First-principles data

The 119Sn Mössbauer spectrum of SnTl2K2Br6 (space group C2/m, no. 12) was studied in r2SCAN+rVV10, where its δ(Sn) relative to CaSnO3 or SnO2 equals 4.21 mm/s, its electric quadrupole splitting at the tin nucleus equals -0.05 mm/s, its EFG Vzz (Sn) equals 0.62 ×10²¹ V/m² and its EFG asymmetry parameter η at the Sn site equals 0.39. The 119Sn Mössbauer spectrum of Sn6Rh7Y4 (space group Im-3m, no. 229) was studied in r2SCAN, where its δ(Sn) relative to CaSnO3 or SnO2 equals 1.66 mm/s, its electric quadrupole splitting at the tin nucleus equals -0.39 mm/s, its EFG Vzz (Sn) equals 4.73 ×10²¹ V/m² and its EFG asymmetry parameter η at the Sn site equals 0.00. The 119Sn Mössbauer spectrum of Sn2CrInCl8 (space group P-1, no. 2) was studied in r2SCAN+rVV10, where its δ(Sn) relative to CaSnO3 or SnO2 equals 4.00 mm/s, its electric quadrupole splitting at the tin nucleus equals 0.73 mm/s, its EFG Vzz (Sn) equals -8.68 ×10²¹ V/m² and its EFG asymmetry parameter η at the Sn site equals 0.22. Within r2SCAN, the 119Sn Mössbauer spectrum of Sn2Ca3Li4N6 (space group C2/m, no. 12) is found to have a δ(Sn) relative to CaSnO3 or SnO2 of 1.04 mm/s, an electric quadrupole splitting at the tin nucleus of -1.67 mm/s, an EFG Vzz (Sn) of 18.4 ×10²¹ V/m² and an EFG asymmetry parameter η at the Sn site of 0.78. The 119Sn Mössbauer spectrum of Sn2Ga4In (space group C2/c, no. 15) was studied in r2SCAN, where its δ(Sn) relative to CaSnO3 or SnO2 equals 2.25 mm/s, its electric quadrupole splitting at the tin nucleus equals -1.28 mm/s, its EFG Vzz (Sn) equals 14.0 ×10²¹ V/m² and its EFG asymmetry parameter η at the Sn site equals 0.81. The 119Sn Mössbauer spectrum of SnGe2Cl6 (space group C2/c, no. 15) was studied in r2SCAN+rVV10, where its δ(Sn) relative to CaSnO3 or SnO2 equals 3.80 mm/s, its electric quadrupole splitting at the tin nucleus equals 1.10 mm/s, its EFG Vzz (Sn) equals -13.3 ×10²¹ V/m² and its EFG asymmetry parameter η at the Sn site equals 0.07. Within r2SCAN, the 119Sn Mössbauer spectrum of Sn3Mg6Sr2 (space group P-62m, no. 189) is found to have a δ(Sn) relative to CaSnO3 or SnO2 of 1.89 mm/s, an electric quadrupole splitting at the tin nucleus of 0.55 mm/s, an EFG Vzz (Sn) of -5.99 ×10²¹ V/m² and an EFG asymmetry parameter η at the Sn site of 0.80. The 119Sn Mössbauer spectrum of SnGaIrCa (space group Amm2, no. 38) was studied in r2SCAN, where its δ(Sn) relative to CaSnO3 or SnO2 equals 1.78 mm/s, its electric quadrupole splitting at the tin nucleus equals -0.92 mm/s, its EFG Vzz (Sn) equals 10.9 ×10²¹ V/m² and its EFG asymmetry parameter η at the Sn site equals 0.32. The 119Sn Mössbauer spectrum of Sn2Ag6Mg (space group P4_2/mnm, no. 136) was studied in r2SCAN, where its δ(Sn) relative to CaSnO3 or SnO2 equals 2.05 mm/s, its electric quadrupole splitting at the tin nucleus equals -0.30 mm/s, its EFG Vzz (Sn) equals 3.66 ×10²¹ V/m² and its EFG asymmetry parameter η at the Sn site equals 0.02. The 119Sn Mössbauer spectrum of SnTlCsSe2 (space group C2/m, no. 12) was studied in r2SCAN+rVV10, where its δ(Sn) relative to CaSnO3 or SnO2 equals 2.89 mm/s, its electric quadrupole splitting at the tin nucleus equals 1.53 mm/s, its EFG Vzz (Sn) equals -18.4 ×10²¹ V/m² and its EFG asymmetry parameter η at the Sn site equals 0.13. Within r2SCAN+rVV10, the 119Sn Mössbauer spectrum of C12H15F3N4O2Sn (space group P-1, no. 2) is found to have a δ(Sn) relative to CaSnO3 or SnO2 of -0.08 mm/s, an electric quadrupole splitting at the tin nucleus of 0.14 mm/s, an EFG Vzz (Sn) of -1.61 ×10²¹ V/m² and an EFG asymmetry parameter η at the Sn site of 0.71. The 119Sn Mössbauer spectrum of Sn2Ca6O (space group Fm-3m, no. 225) was studied in r2SCAN, where its δ(Sn) relative to CaSnO3 or SnO2 equals 1.70 mm/s and its electric quadrupole splitting at the tin nucleus equals 0.00 mm/s. Within r2SCAN, the 119Sn Mössbauer spectrum of SnGa2In3Ba5 (space group P-6m2, no. 187) is found to have a δ(Sn) relative to CaSnO3 or SnO2 of 1.97 mm/s, an electric quadrupole splitting at the tin nucleus of 0.15 mm/s, an EFG Vzz (Sn) of -1.83 ×10²¹ V/m² and an EFG asymmetry parameter η at the Sn site of 0.00. The 119Sn Mössbauer spectrum of inverse perovskite SnLa3N was studied in r2SCAN+rVV10, where its δ(Sn) relative to CaSnO3 or SnO2 equals 1.76 mm/s and its electric quadrupole splitting at the tin nucleus equals 0.00 mm/s. Within r2SCAN+rVV10, the 119Sn Mössbauer spectrum of SnIn2Tl2I6 (space group C2/m, no. 12) is found to have a δ(Sn) relative to CaSnO3 or SnO2 of 4.02 mm/s, an electric quadrupole splitting at the tin nucleus of -0.09 mm/s, an EFG Vzz (Sn) of 1.04 ×10²¹ V/m² and an EFG asymmetry parameter η at the Sn site of 0.49.